r2SCAN+rVV10 predicts that PbSb2Te in R3m, no. 160 has a magnetization M of 0.00 μ_B/atom. DFT-r2SCAN predicts that Ca3Ga3Al2 in Cmcm has a magnetization M of 0.00 μ_B/atom. r2SCAN+U gives VMn2Sr3O9 in P2/c, no. 13 a magnetization M of 0.00 μ_B/atom. DFT-r2SCAN gives RbRhTeO6 in P312 a magnetization M of 0.00 μ_B/atom. r2SCAN+rVV10 predicts that Fe2Pt2PdMn2Ni in C2/m has a magnetization M of 2.04 μ_B/atom. r2SCAN+rVV10 gives BiGa4As3 in P-43m, no. 215 a magnetization M of 0.00 μ_B/atom. DFT-r2SCAN predicts that copper(I) phosphate in P-3m1, no. 164 has a magnetization M of 0.00 μ_B/atom. WC gives PdPt2Fe3 in P4/mmm, no. 123 (uud spin arrangement) a magnetization M of 0.53 μ_B/atom. r2SCAN+rVV10 gives AgGeSb2 in Cc, no. 9 a magnetization M of 0.00 μ_B/atom. DFT-r2SCAN gives ZnTaTi in Cmme, no. 67 a magnetization M of 0.00 μ_B/atom. DFT-r2SCAN gives TiMgY2N in P4/mmm, no. 123 a magnetization M of 0.00 μ_B/atom. DFT-r2SCAN gives HfMo2O6 in P42/mnm a magnetization M of 0.44 μ_B/atom. N12-SX gives MoN2F4 in P-1, no. 2 (P = 1 GPa) a magnetization M of 0.29 μ_B/atom. DFT-r2SCAN gives In4C in I4/mmm, no. 139 a magnetization M of 0.00 μ_B/atom. DFT-r2SCAN predicts that AcTcPO in P4/nmm has a magnetization M of 0.08 μ_B/atom. TM gives Mg4Mn4Si3Ge in I4mm (remark: not the ground state; doubtful: the cell isn't fully relaxed) a magnetization M of 0.66 μ_B/atom. DFT-r2SCAN gives CuNbTi2 in P4/mmm, no. 123 a magnetization M of 0.00 μ_B/atom. mBEEF predicts that CoNi8CuSn2 in P3m1 has a magnetization M of 0.36 μ_B/atom. DFT-r2SCAN gives Au3Sc in Pmmn, no. 59 a magnetization M of 0.00 μ_B/atom. DFT-HSE06 predicts that Ga3Al3Co2Ti4 in I4/mmm, no. 139 has a magnetization M of 0.17 μ_B/atom. r2SCAN+rVV10 predicts that NpHgBa2S6 in P2_1/c, no. 14 has a magnetization M of 0.00 μ_B/atom. r2SCAN+U gives Co2NiF6 in P4_2/mnm, no. 136 a magnetization M of 0.00 μ_B/atom. DFT-HSE06 gives PtCo5Mn6 in Immm, no. 71 a magnetization M of 2.49 μ_B/atom. mBEEF predicts that PtMnLaGe2 in I-4m2, no. 119 (-3% (001) biaxial strain) has a magnetization M of 0.00 μ_B/atom.